When Ni7 O8 (space group No. 225) is calculated with DFT (r2SCAN), the unit cell volume (Z = 4) is 562.8 Å³.

When HfZr2Ni2Pd2P4 (space group Pm) is calculated with DFT (r2SCAN), the unit cell volume is 172.8 Å³, the number of atoms in the cell is 11 and the volume per atom is 15.71 Å³.

When ullmannite-type IrSbSe (space group P213) is calculated with N12, the unit cell volume (Z = 4) is 233.8 Å³.

We ran SevenNet-l3i5+D3(BJ) (machine-learned potential) on Na1 O1 Rb1 (space group No. 129) and found that its unit cell volume is 136.9 Å³ and its number of atoms in the cell is 6.

When Ag1 Cu2 Mg3 Pr3 (space group No. 189) is calculated with DFT (PBE), the unit cell volume is 217.6 Å³ and the number of formula units Z is 1.

We ran HSE12s+SOC on wolframite-type scandium tantalate and found that its unit cell volume (12 atoms) is 137.9 Å³.

When rock-salt SrO (space group Fm-3m) is calculated with SCAN, the unit cell volume is 135.9 Å³ and the number of atoms in the cell is 8.

We ran MACE-MPA-0 (machine-learned potential) on O2 Sb2 Se1 (space group No. 71) and found that its unit cell volume is 213.3 Å³, its number of formula units Z is 2 and its volume per atom is 21.33 Å³.

We ran r2SCAN+rVV10 on Al1 Ni1 Ta4 (space group No. 97) and found that its unit cell volume (12 atoms) is 193.5 Å³.

When ordered Sn$_{0.6}$Si$_{0.1}$Ge$_{0.3}$ (space group No. 44) is calculated with PET-OMAD-S (machine-learned potential), the unit cell volume is 586.5 Å³ and the number of atoms in the cell is 20.

We ran DFT (r2SCAN) on Cd1 Mg3 O4 (space group No. 166) and found that its unit cell volume (hexagonal axes) is 245.1 Å³ and its number of formula units Z is 3.

We ran PET-OMAD-S (machine-learned potential) on TlSe-type TlInS2 (space group I4/mcm) and found that its unit cell volume (16 atoms) is 396.5 Å³ and its volume per atom is 24.78 Å³.

When Co6 Ni1 Pd5 (space group No. 71) is calculated with EAM (force field) (remark: doubtful: it relaxed to a cell whose proportions differ from the given one's by over 8%), the unit cell volume (Z = 2) is 309.0 Å³.

We ran DFT (r2SCAN) on Co4PtNi3 (space group R3m) and found that its unit cell volume (hexagonal axes) is 275.2 Å³, its number of formula units Z is 3 and its volume per atom is 11.47 Å³.

We ran DFT (PBEsol) on Pt1 Ru1 Sc1 Sn1 (space group No. 119) and found that its unit cell volume (Z = 2) is 131.6 Å³ and its volume per atom is 16.45 Å³.

When hcp hafnium is calculated with PET-OMat-S (machine-learned potential), the unit cell volume (2 atoms) is 44.82 Å³.

We ran DFT (r2SCAN) on S1 Se3 Zn4 (space group No. 160) and found that its unit cell volume (hexagonal axes) is 526.1 Å³ and its number of formula units Z is 3.

We ran r2SCAN+rVV10 on Br1 Cl5 Rb6 (space group No. 12) and found that its unit cell volume (24 atoms) is 861.6 Å³.

We ran MACE-MPA-0 (machine-learned potential) on Al1 Fe2 Ir2 Sn1 Ti2 (space group No. 115) and found that its unit cell volume is 114.6 Å³ and its number of atoms in the cell is 8.

When ZrCrAu8 (space group P4/m) is calculated with DFT (PBEsol), the unit cell volume (10 atoms) is 169.8 Å³.

When Al1 Ga1 K2 Se4 (space group No. 82) is calculated with DFT-LDA, the unit cell volume is 430.5 Å³ and the number of formula units Z is 2.

We ran DFT (r2SCAN) on Si4 Ti1 W1 (space group No. 181) and found that its unit cell volume (Z = 3) is 244.6 Å³.

We ran DFT-LDA on Bi1 Ge2 Sb1 Te5 (space group No. 160) and found that its unit cell volume (hexagonal axes, 27 atoms) is 804.4 Å³ and its volume per atom is 29.79 Å³.

We ran hybrid DFT (HSE06) on Ba3 Lu4 O9 (space group No. 146) and found that its unit cell volume (hexagonal axes, Z = 3) is 779.0 Å³.